{"compound": "(110)-oriented zircon ThGeO4 surface", "system": "2 O termination above ThGe", "method": "r²SCAN", "surface energy σ [J/m2]": 1.2}
{"compound": "(011)-oriented triclinic Sc(NH3)Br3 surface", "space_group": "P-1", "system": "2 H termination above Br", "method": "r2SCAN+rVV10", "surface energy σ [J/m2]": 0.2}
{"compound": "(110)-oriented monoclinic SrAl2O4 surface", "space_group": "C2", "method": "r²SCAN", "surface energy σ [J/m2]": 1.4}
{"compound": "(10-10)-oriented hexagonal SmZnSn surface", "space_group": "P63/mmc", "system": "a half layer of Sm termination above ZnSn", "method": "r²SCAN", "surface energy σ [J/m2]": 1.4}
{"compound": "CaMnB4", "space_group": "Cmmm", "system": "(111) surface", "method": "r²SCAN", "surface energy σ [J/m2]": 2.1}
{"compound": "(001)-oriented tetragonal Ag4SnSe5 surface", "space_group": "I4/m", "system": "8.2 Å film", "method": "HSE", "remark": "doubtful: it includes the strain energy of another functional's geometry", "surface energy σ [J/m2]": 0.3}
{"compound": "(001)-oriented monoclinic W2Pd surface", "space_group": "C2/m", "method": "r²SCAN", "surface energy σ [J/m2]": 1.4}
{"compound": "Sc2ZrAl5", "space_group": "I4/mmm", "system": "(100) surface, 8.2 Å film", "method": "GGA-PBEsol", "surface energy σ [J/m2]": 1.5}
{"compound": "Ni2Pd3", "space_group": "R-3m", "system": "(0001) surface", "method": "r²SCAN", "surface energy σ [J/m2]": 1.2}
{"compound": "(001)-oriented tetragonal KSn2Br5 surface", "space_group": "I4/mcm", "system": "a half layer of Sn2Br termination above 2 Br", "method": "r2SCAN+rVV10", "surface energy σ [J/m2]": 0.3}
{"compound": "(001)-oriented orthorhombic BaSnS3 surface", "space_group": "Pnma", "system": "a half layer of S termination above Sn, S, Ba, S, S, Ba, S, Sn and 2 S", "method": "r2SCAN+rVV10", "surface energy σ [J/m2]": 0.7}
{"compound": "(100)-oriented cubic MoAl12 surface", "space_group": "Im-3", "system": "4 Al termination above MoAl4", "method": "r²SCAN", "surface energy σ [J/m2]": 1.3}
{"compound": "(0001)-oriented rhombohedral CsAcO2 surface", "space_group": "R-3m", "method": "r2SCAN+rVV10", "surface energy σ [J/m2]": 0.5}
{"compound": "(010)-oriented triclinic NH4Zn4RhZr3F24 surface", "space_group": "P1", "method": "r2SCAN+rVV10", "remark": "may be polar", "surface energy σ [J/m2]": 0.5}
{"compound": "(111)-oriented cubic Ga15PN16 surface", "space_group": "Im-3m", "method": "r²SCAN", "remark": "perhaps lowered by a distortion", "surface energy σ [J/m2]": 0.6}
{"compound": "(10-1)-oriented monoclinic Zr6C2O3N surface", "space_group": "C2/m", "system": "Zr6C2O3N termination above Zr6C2O3N", "method": "r²SCAN", "surface energy σ [J/m2]": 1.6}
{"compound": "(112)-oriented tetragonal NaBaTaReO6 surface", "space_group": "P42/mmc", "method": "r²SCAN", "surface energy σ [J/m2]": 1.6}
{"compound": "LaNi2In2", "space_group": "P4/nmm", "system": "(102) surface, no spin", "method": "r²SCAN", "remark": "perhaps lowered by a distortion", "surface energy σ [J/m2]": 1.1}
{"compound": "(001)-oriented tetragonal BaNdV2O6 surface", "space_group": "P4/mmm", "method": "r²SCAN", "remark": "perhaps lowered by a distortion", "surface energy σ [J/m2]": 1.5}
{"compound": "(001)-oriented triclinic LiAgSn2F10·2H2O surface", "space_group": "P1", "method": "r²SCAN", "remark": "perhaps lowered by a distortion", "surface energy σ [J/m2]": 0.4}
{"compound": "(11-23)-oriented rhombohedral Zr2Nb4Fe7 surface", "space_group": "R-3m", "method": "r²SCAN", "surface energy σ [J/m2]": 2.6}
{"compound": "rhombohedral CoZrF6", "space_group": "R-3", "system": "(01-12) surface, ending in half a plane of F over 2 F and CoZr", "method": "r2SCAN+U", "surface energy σ [J/m2]": 0.4}
{"compound": "(110)-oriented monoclinic Sr2FeAl3O8 surface", "space_group": "P21", "method": "r²SCAN", "surface energy σ [J/m2]": 1.4}
{"compound": "(001)-oriented orthorhombic MnAl6 surface", "space_group": "Cmcm", "system": "a half layer of Al termination above Al", "method": "r²SCAN", "surface energy σ [J/m2]": 1.5}
{"compound": "(11-1)-oriented β-Ni2P2O7 surface", "system": "2 O termination above P", "method": "r2SCAN+U", "surface energy σ [J/m2]": 1.1}
{"compound": "(112)-oriented tetragonal La2CdSe4 surface", "space_group": "I-42d", "method": "r2SCAN+rVV10", "surface energy σ [J/m2]": 0.6}
{"compound": "(100)-oriented tetragonal Pb3Sn2S3Se2 surface", "space_group": "I4mm", "system": "8.4 Å film", "method": "r²SCAN", "surface energy σ [J/m2]": 0.2}
{"compound": "(111)-oriented triclinic Hf3SnO8 surface", "space_group": "P1", "method": "r²SCAN", "surface energy σ [J/m2]": 1.5}
{"compound": "Be2Hf", "space_group": "P6/mmm", "system": "(11-20) surface, 7.5 Å film", "method": "MACE-MPA-0 (machine-learned potential)", "surface energy σ [J/m2]": 2.1}
{"compound": "ScRu2Al", "space_group": "P4/mmm", "system": "(112) surface", "method": "r²SCAN", "surface energy σ [J/m2]": 2.2}
{"compound": "(100)-oriented monoclinic AsTeSe4 surface", "space_group": "C2/m", "system": "2 Se termination above AsTe", "method": "r2SCAN+rVV10", "surface energy σ [J/m2]": 0.2}
{"compound": "Ti2InN", "space_group": "P63/mmc", "system": "(10-11) surface", "method": "r²SCAN", "surface energy σ [J/m2]": 1.7}